Calculated properties

Ag5Pt (P-6m2); EAM (force field); stiffness matrix element C44 26.13 GPa; ν_VRH 0.359; longitudinal wave velocity of the polycrystalline aggregate 3.743 km/s; transverse acoustic velocity vT in polycrystalline form 1.756 km/s; Debye temperature from elastic constants 231.1 K
In3TeSeS (P3m1); SevenNet-l3i5 (machine-learned potential) (remark: doubtful: it relaxed to a cell whose proportions differ from the given one's by over 8%); stiffness matrix element C44 16.56 GPa; ν_VRH 0.293; longitudinal wave velocity of the polycrystalline aggregate 2.896 km/s; transverse acoustic velocity vT in polycrystalline form 1.568 km/s; Debye temperature from elastic constants 172.7 K
MgPt3 (I4/mmm); EAM (force field); stiffness matrix element C44 60.84 GPa; ν_VRH 0.405; longitudinal wave velocity of the polycrystalline aggregate 4.166 km/s; transverse acoustic velocity vT in polycrystalline form 1.668 km/s; Debye temperature from elastic constants 225.1 K
PtLa2Ba (R-3m); PET-MAD-S 1.6 (machine-learned potential); stiffness matrix element C44 4.97 GPa; ν_VRH 0.331; longitudinal wave velocity of the polycrystalline aggregate 2.237 km/s; transverse acoustic velocity vT in polycrystalline form 1.125 km/s; Debye temperature from elastic constants 108.7 K
CoNi5 (P-6m2); EAM (force field); stiffness matrix element C44 56.42 GPa; ν_VRH 0.306; longitudinal wave velocity of the polycrystalline aggregate 5.409 km/s; transverse acoustic velocity vT in polycrystalline form 2.861 km/s; Debye temperature from elastic constants 428.1 K
NiFeCo2Zr8 (P422); PET-OMat-S (machine-learned potential); stiffness matrix element C44 21.46 GPa; ν_VRH 0.426; longitudinal wave velocity of the polycrystalline aggregate 4.349 km/s; transverse acoustic velocity vT in polycrystalline form 1.557 km/s; Debye temperature from elastic constants 198.8 K
TiTaMo2 (F-43m); GGA-PBEsol; stiffness matrix element C44 58.22 GPa; direction-averaged ωp 7.736 eV; directionally averaged resistivity–mean free path product 5.094 10⁻¹⁶ Ω m²; ν_VRH 0.356; longitudinal wave velocity of the polycrystalline aggregate 5.288 km/s; transverse acoustic velocity vT in polycrystalline form 2.497 km/s
Zr2ZnIn (P4/mmm); PET-MAD-S 1.6 (machine-learned potential); stiffness matrix element C44 61.15 GPa; ν_VRH 0.354; longitudinal wave velocity of the polycrystalline aggregate 4.174 km/s; transverse acoustic velocity vT in polycrystalline form 1.985 km/s; Debye temperature from elastic constants 244.5 K
Y2CS (R3m); PET-OMAD-S (machine-learned potential); stiffness matrix element C44 57.17 GPa; ν_VRH 0.240; longitudinal wave velocity of the polycrystalline aggregate 6.148 km/s; transverse acoustic velocity vT in polycrystalline form 3.595 km/s; Debye temperature from elastic constants 448.9 K
AlInSc2N4 (R-3m); PET-MAD-S 1.6 (machine-learned potential); stiffness matrix element C44 117.5 GPa; ν_VRH 0.244; longitudinal wave velocity of the polycrystalline aggregate 8.381 km/s; transverse acoustic velocity vT in polycrystalline form 4.877 km/s; Debye temperature from elastic constants 727.4 K
MoV2SrO8 (C2/m); MACE-MPA-0 (machine-learned potential); stiffness matrix element C44 27.25 GPa; ν_VRH 0.328; longitudinal wave velocity of the polycrystalline aggregate 5.476 km/s; transverse acoustic velocity vT in polycrystalline form 2.771 km/s; Debye temperature from elastic constants 368.3 K
PtCuGa2 (I-4m2); PET-OMat-S (machine-learned potential); stiffness matrix element C44 31.32 GPa; ν_VRH 0.405; longitudinal wave velocity of the polycrystalline aggregate 3.807 km/s; transverse acoustic velocity vT in polycrystalline form 1.520 km/s; Debye temperature from elastic constants 209.9 K